DFT results

At the DFT (PBEsol) level, BaMgZn2Al2 [P-3m1, No. 164] shows a volume of the conventional unit cell of 133.4 Å³, a number of atoms in the cell of 6 and a volume per atom of 22.24 Å³.
According to r2SCAN meta-GGA, Tm5Co4Ge10 [P4/mbm, No. 127] has a unit-cell volume (Z = 2) of 652.1 Å³ and a volume per atom of 17.16 Å³.
At the r2SCAN meta-GGA level, La3YW4B16 [Pm] shows a volume of the conventional unit cell (24 atoms) of 272.2 Å³ and a volume per atom of 11.34 Å³.
At the r2SCAN meta-GGA level, MnNi6Ge [Fm-3m, No. 225] shows a conventional cell volume (32 atoms) of 354.6 Å³.
At the DFT (PBEsol) level, Mn2AlB [Pmn2_1, No. 31] shows a cell volume V (Z = 2) of 86.35 Å³.
At the PET-OMat-S (machine-learned potential) level, Na5Cl3I2 [C2/m, No. 12] shows a volume of the conventional unit cell of 558.1 Å³ and a number of formula units Z of 2.
According to r2SCAN meta-GGA, hexagonal uranous-uranic oxide has a unit cell volume (Z = 1) of 165.8 Å³.
According to PET-OMat-S (machine-learned potential), Sr6AlSb2 [P-62m, No. 189] has a unit-cell volume (Z = 1) of 343.3 Å³ and a volume per atom of 38.15 Å³.
According to Stillinger-Weber (force field), wurtzite ZnTe [P63mc] has a volume of the conventional unit cell of 113.5 Å³ and a number of formula units Z of 2.
According to r2SCAN meta-GGA, TeS [P6_3/mmc, No. 194] has a volume of the unit cell (4 atoms) of 93.01 Å³ and a volume per atom of 23.25 Å³.
According to r2SCAN+rVV10, Cs2NaSbBr6 [Fm-3m, No. 225] has a volume of the conventional unit cell (40 atoms) of 1421 Å³.
According to r2SCAN meta-GGA, Sc4Pt4BiSb3 [P-43m, No. 215] has a unit-cell volume of 260.3 Å³, a number of atoms in the cell of 12 and a volume per atom of 21.69 Å³.
According to HSE06 hybrid DFT, Tl2SeI4 [I4/mmm] has a unit cell volume of 610.8 Å³ and a number of formula units Z of 2.
According to SevenNet-0 (machine-learned potential), Pb2ZrHfO6 [P4mm, No. 99] has a volume of the conventional unit cell of 148.8 Å³ and a number of atoms in the cell of 10.
At the r2SCAN meta-GGA level, AgCdO2 [C2/m, No. 12] shows a unit cell volume (16 atoms) of 208.2 Å³.
At the HISS level, Nb2Mn3Ge [R-3m, No. 166] (remark: doubtful) shows a unit-cell volume (hexagonal axes, Z = 3) of 296.7 Å³.
At the DFT (PBEsol) level, Ge7Si [P-4m2, No. 115] shows a unit cell volume (8 atoms) of 180.5 Å³.
According to r2SCAN meta-GGA, Sc3Pd2Zn3 [P-62m, No. 189] has a cell volume of 143.8 Å³, a number of formula units Z of 1 and a volume per atom of 17.98 Å³.
At the DFT (PBEsol) level, PbSi6C7 [R3m, No. 160] shows a volume of the unit cell (hexagonal axes, Z = 3) of 475.0 Å³.
At the revTPSS level, Nb5Re3 [Im-3m, No. 229] shows a volume of the unit cell of 261.1 Å³, a number of formula units Z of 2 and a volume per atom of 16.32 Å³.
According to r2SCAN meta-GGA, α-magnesium silver antimonide has a unit-cell volume (48 atoms) of 1076 Å³.
At the DFT (PBEsol) level, NaInSe2 [R-3m, No. 166] shows a volume of the conventional unit cell (hexagonal axes, Z = 3) of 285.7 Å³.
According to HSE06 hybrid DFT, VAlB [Cmcm, No. 63] has a volume of the unit cell (Z = 4) of 128.4 Å³.
According to r2SCAN+U, BaCaVF7 [P21/c] has a unit cell volume (Z = 4) of 571.2 Å³.
At the DFT (PBEsol) level, Hf3SiO8 [Immm, No. 71] shows a unit cell volume (Z = 2) of 268.1 Å³ and a volume per atom of 11.17 Å³.
According to r2SCAN meta-GGA, Na4AsH [I4_1/a, No. 88] has a unit cell volume of 582.7 Å³, a number of formula units Z of 4 and a volume per atom of 24.28 Å³.
According to PBEsol+D3(BJ), Cd2HgSe3 [P3m1, No. 156] has a volume of the conventional unit cell (6 atoms) of 163.6 Å³ and a volume per atom of 27.27 Å³.
According to PET-OMAD-S (machine-learned potential), LaRu3Si2 [P6/mmm, No. 191] has a conventional cell volume of 98.09 Å³ and a number of formula units Z of 1.
At the r2SCAN+U level, Li3MnTaO6 [C2, No. 5] shows a volume of the unit cell of 215.6 Å³ and a number of formula units Z of 2.
At the r2SCAN meta-GGA level, NiPI7 [P6_3, No. 173] shows a volume of the unit cell of 797.9 Å³, a number of atoms in the cell of 18 and a volume per atom of 44.33 Å³.
According to r2SCAN meta-GGA, potassium metaaluminate [P2_12_12_1, No. 19] has a conventional cell volume (Z = 4) of 228.6 Å³ and a volume per atom of 14.29 Å³.
At the DFT (PBEsol) level, TaNbCN [P3m1, No. 156] shows a unit-cell volume of 43.72 Å³ and a number of atoms in the cell of 4.